Y4ThN5 (space group C2/m); r2SCAN (remark: 100% if the elements aren't told apart); share of the equilibrium shape on its main form of face: 68 %